Simulation summary

Q: What does r2SCAN give for EuRhSi3 (I4mm)?
A: The cell volume V is 174.3 Å³ and the number of formula units Z is 2.